Computed values

With r2SCAN with HSE06 band edges, we obtain for Ge vacancy in Zn2GeSiN4 (P21) (in equilibrium with the phases into which the crystal would decompose) a defect formation energy of the -4 charge state for EF at the valence band edge of 19.51 eV.

Calculations on Ca2SrGeN (No. 123) with r2SCAN meta-GGA yield a modulus of rigidity of 38.3 GPa, a modulus of elasticity in tension of 93.1 GPa, a Poisson's ratio of 0.22, a mass density of 3.55 g cm⁻³ and a bulk modulus B of 54.2 GPa.